DFT results

YMg4Pd (space group Pmma); MS2; conventional cell volume (Z = 2): 266.8 Å³; volume per atom: 22.23 Å³
monoclinic C₁₆H₁₆ClNO₂S₂ (space group Pc, No. 7); r²SCAN+rVV10; unit-cell volume: 742.5 Å³; number of atoms in the cell: 76
C22H22N6O4 (space group P-1); r²SCAN+rVV10; conventional cell volume: 478.4 Å³; number of formula units Z: 1; volume per atom: 8.860 Å³
tetragonal Zn₂SnGeAs₄ (space group I4̄, No. 82); PBEsol; unit cell volume (16 atoms): 378.8 Å³
cubic AlMo₄Se₈ (space group F4̄3m, No. 216); r2SCAN; conventional cell volume (52 atoms): 1077 Å³
monoclinic ScGa₃O₆ (space group Cm, No. 8); PBEsol; volume of the unit cell: 211.0 Å³; number of formula units Z: 2
tetragonal titanium monosilicide (TiSi) (space group P4/nmm, No. 129); PBEsol; conventional cell volume (Z = 2): 59.05 Å³
monoclinic In₃GaAlAs₅ (space group Cm, No. 8); r²SCAN-L; unit cell volume: 525.3 Å³; number of atoms in the cell: 20; volume per atom: 26.26 Å³
rhombohedral Mn₂Fe₂Co (space group R3̄m, No. 166); MEAM (force field); unit-cell volume (hexagonal axes): 178.6 Å³; number of atoms in the cell: 15
GaAlNAs (space group R3m); r2SCAN; conventional cell volume (hexagonal axes): 392.3 Å³; number of atoms in the cell: 24
θ-Al₂Cu; OFR2; unit cell volume (Z = 4): 171.7 Å³
orthorhombic Ta₅Nb₄ (space group Fmmm, No. 69); r2SCAN; cell volume V: 649.4 Å³; number of atoms in the cell: 36; volume per atom: 18.04 Å³
tetragonal TaNbW₆ (space group P4/mmm, No. 123); PBEsol; unit cell volume (8 atoms): 128.4 Å³; volume per atom: 16.05 Å³
PbCu3Ni4V16O48 (space group C2); r2SCAN; unit-cell volume: 1917 Å³; number of formula units Z: 2; volume per atom: 13.31 Å³
monoclinic MgCdZn₂Te₄ (space group Pm, No. 6); PET-MAD-S 1.6+D3(BJ) (machine-learned potential); cell volume V: 245.7 Å³; number of atoms in the cell: 8
Be7Ge8SiP16 (space group P-4); r²SCANh; unit cell volume: 561.3 Å³; number of atoms in the cell: 32